r2SCAN+rVV10 run on Ba(OH)I·4H2O (P-1) finished: electrons per atom (filled shells, Ba 5p) = 6.0, band centre from the valence band top (filled shells, Ba 5p) = -10.94 eV, electrons per atom (filled shells, O 2p) = 5.1, band centre from the valence band top (filled shells, O 2p) = -4.26 eV, electrons per atom (filled shells, H 1s) = 0.4, band centre from the valence band top (filled shells, H 1s) = -7.23 eV
r2SCAN meta-GGA run on Sr6Au2O (P21/c) finished: electrons per atom (filled shells, Au 5d) = 9.9, band centre from the Fermi level (filled shells, Au 5d) = -4.73 eV, electrons per atom (filled shells, O 2p) = 5.4, band centre from the Fermi level (filled shells, O 2p) = -4.24 eV
r2SCAN+U run on apatite-type Ba5Mn3O12F finished: electrons per atom (filled shells, Ba 5p) = 5.9, band centre from the valence band top (filled shells, Ba 5p) = -11.17 eV, electrons per atom (filled shells, Mn 3d) = 4.8, band centre from the valence band top (filled shells, Mn 3d) = -4.34 eV, electrons per atom (filled shells, O 2p) = 5.0, band centre from the valence band top (filled shells, O 2p) = -2.92 eV
r2SCAN meta-GGA run on NbNiRhCu (I-4m2) finished: electrons per atom (filled shells, Nb 4d) = 4.3, band centre from the Fermi level (filled shells, Nb 4d) = -3.04 eV, electrons per atom (filled shells, Ni 3d) = 8.8, band centre from the Fermi level (filled shells, Ni 3d) = -1.99 eV, electrons per atom (filled shells, Rh 4d) = 8.3, band centre from the Fermi level (filled shells, Rh 4d) = -3.05 eV
r2SCAN meta-GGA run on Ti5Rh4Zn (P4/mmm) finished: electrons per atom (filled shells, Ti 3d) = 2.8, band centre from the Fermi level (filled shells, Ti 3d) = -2.53 eV, electrons per atom (filled shells, Rh 4d) = 8.3, band centre from the Fermi level (filled shells, Rh 4d) = -3.59 eV, electrons per atom (filled shells, Zn 3d) = 9.9, band centre from the Fermi level (filled shells, Zn 3d) = -7.56 eV
r2SCAN meta-GGA run on MgAm2(BO3)2 (C2/m) finished: electrons per atom (filled shells, Am 6d) = 0.9, band centre from the valence band top (filled shells, Am 6d) = -6.80 eV, electrons per atom (filled shells, Am 5f) = 6.9, band centre from the valence band top (filled shells, Am 5f) = -0.53 eV, electrons per atom (filled shells, B 2p) = 1.0, band centre from the valence band top (filled shells, B 2p) = -8.63 eV
r2SCAN meta-GGA run on Sc3Zn3Ga (Imm2) finished: electrons per atom (filled shells, Ga 4p) = 3.0, band centre from the Fermi level (filled shells, Ga 4p) = -2.63 eV
r2SCAN+U run on ZnCrF5 (P21/c) finished: electrons per atom (filled shells, Zn 3d) = 9.9, band centre from the valence band top (filled shells, Zn 3d) = -4.15 eV, electrons per atom (filled shells, Cr 3d) = 3.8, band centre from the valence band top (filled shells, Cr 3d) = -2.12 eV, electrons per atom (filled shells, F 2p) = 5.7, band centre from the valence band top (filled shells, F 2p) = -3.80 eV